The (102) surface of Al4BiSb3 (space group I-42m) was studied in r2SCAN, where its adsorption energy E_ads of N at the r2SCAN level equals 0.31 eV.